{"formula": "Cu4ZrO4", "sg": "P2/c", "xc": "r2SCAN", "volume of the unit cell [Å³]": 249.3, "number of atoms in the cell": 18, "volume per atom [Å³]": 13.85}
{"formula": "CsPbSb", "sg": "P6_3mc", "xc": "LDA", "volume of the unit cell (6 atoms) [Å³]": 239.0}
{"formula": "TiSiO4", "sg": "Pmc2_1", "xc": "PBEsol", "volume of the unit cell [Å³]": 224.7, "number of formula units Z": 2, "volume per atom [Å³]": 18.72}
{"formula": "ZnAl2ZrN4", "sg": "Pm", "xc": "MACE-MPA-0 (machine-learned potential)", "volume of the unit cell (8 atoms) [Å³]": 98.26}
{"formula": "BaVSe2H", "sg": "P4/mmm", "xc": "r2SCAN", "remark": "not the ground state", "volume of the unit cell [Å³]": 107.1, "number of atoms in the cell": 5}
{"formula": "1T-PtS2", "sg": "P-3m1", "xc": "vdW-DF-cx", "volume of the unit cell [Å³]": 52.49, "number of formula units Z": 1, "volume per atom [Å³]": 17.50}
{"formula": "CuCdAlSe3", "sg": "Cm", "xc": "r²SCAN+D3(BJ)-ATM", "volume of the unit cell (12 atoms) [Å³]": 282.2}
{"formula": "ScNbO4", "sg": "Cmmm", "xc": "PBE", "volume of the unit cell (12 atoms) [Å³]": 144.6, "volume per atom [Å³]": 12.05}
{"formula": "AlPS3Se", "sg": "P1", "xc": "r2SCAN", "volume of the unit cell (6 atoms) [Å³]": 142.4}
{"formula": "Tm3Ni6Si2", "sg": "Im-3m", "xc": "r2SCAN", "volume of the unit cell [Å³]": 642.0, "number of atoms in the cell": 44}
{"formula": "MgBi2F8", "sg": "C2/m", "xc": "r²SCAN+D3(BJ)", "volume of the unit cell [Å³]": 310.1, "number of formula units Z": 2}
{"formula": "In2Sb2S3Te3", "sg": "Cm", "xc": "PBE+D3(BJ)", "volume of the unit cell [Å³]": 541.0, "number of atoms in the cell": 20, "volume per atom [Å³]": 27.05}